DFT results

Formula & Space group & Method & Result \\
\hline
ScHfNi & #62 & GGA-PBEsol & unit cell volume (Z = 4) 216.2 Å³; volume per atom 18.01 Å³ \\
BaSr$_2$La$_9$Cu$_6$N$_{12}$ & #12 & r²SCAN & unit cell volume 2136 Å³; number of formula units Z 4 \\
ZrRh & Pm-3m & PET-OMat-S (machine-learned potential) & unit cell volume (Z = 1) 35.75 Å³; volume per atom 17.88 Å³ \\
LuC$_2$ & #12 & GGA-PBEsol & unit cell volume 143.2 Å³; number of atoms in the cell 12 \\
CsAgCl$_2$ & #122 & r²SCAN & unit cell volume 504.8 Å³; number of formula units Z 4; volume per atom 31.55 Å³ \\
zinc blende BN & - & TPSS & unit cell volume 47.64 Å³; number of formula units Z 4; volume per atom 5.955 Å³ \\
Al2Ge2O7 & C2/c & PET-OMAD-S (machine-learned potential) & unit cell volume 508.6 Å³; number of atoms in the cell 44 \\
TiTaW$_2$Co$_{12}$ & #38 & GGA-PBEsol & unit cell volume 358.3 Å³; number of formula units Z 2 \\
In$_2$Sn & #12 & GGA-PBEsol & unit cell volume 311.4 Å³; number of atoms in the cell 12 \\
CuPt-ordered In2PAs & R3m & PBE+D4 & unit cell volume (hexagonal axes, 12 atoms) 327.1 Å³ \\
BaMg$_5$Tl$_2$ & #71 & r²SCAN & unit cell volume 441.3 Å³; number of formula units Z 2 \\
Hf$_3$Si$_2$ & #127 & LDA & unit cell volume (10 atoms) 171.1 Å³; volume per atom 17.11 Å³ \\
PbO$_2$ & #225 & GGA-PBEsol & unit cell volume 151.3 Å³; number of formula units Z 4 \\
NaMo2(PO4)3 & C2 & r2SCAN+U & unit cell volume 963.4 Å³; number of formula units Z 4 \\
ZnGa$_7$ & #225 & PET-OMat-S (machine-learned potential) & unit cell volume 590.4 Å³; number of atoms in the cell 32 \\
Hf$_2$Mn$_3$Ga & #166 & mBEEF & unit cell volume (hexagonal axes, Z = 3) 252.3 Å³; volume per atom 14.02 Å³ \\
Ta$_3$Nb$_5$ & #47 & MACE-MPA-0 (machine-learned potential) & unit cell volume 146.5 Å³; number of formula units Z 1; volume per atom 18.31 Å³ \\
Ta$_4$Nb$_2$C$_5$ & #12 & r²SCAN & unit cell volume 264.9 Å³; number of formula units Z 2 \\
TiNbC$_2$ & #123 & PET-MAD-S 1.6 (machine-learned potential) & unit cell volume (4 atoms) 43.11 Å³ \\
Mg$_3$Pd$_4$Al$_2$ & #164 & GGA-PBEsol & unit cell volume (9 atoms) 137.5 Å³ \\
GeSi$_3$ & #8 & Tersoff (force field) & unit cell volume 544.3 Å³; number of formula units Z 6 \\
Sc4BiSe2 & Cmcm & r²SCAN & unit cell volume 636.2 Å³; number of atoms in the cell 28; volume per atom 22.72 Å³ \\
Rb$_2$LiBi & #63 & GGA-PBEsol & unit cell volume 641.7 Å³; number of formula units Z 4 \\
Au6In2Bi & C2/m & r²SCAN & unit cell volume (Z = 2) 367.1 Å³ \\